First-principles data

With r2SCAN with spin–orbit coupling, we obtain for electrons in P2S7 in P-1 a Seebeck coefficient at 900 K (doping 1e+18 per cm³) of -718 μV/K, a Seebeck coefficient at 900 K (doping 1e+19 per cm³) of -520 μV/K, a Seebeck coefficient at 900 K (doping 1e+20 per cm³) of -324 μV/K and a Seebeck coefficient at 900 K (doping 1e+21 per cm³) of -143 μV/K.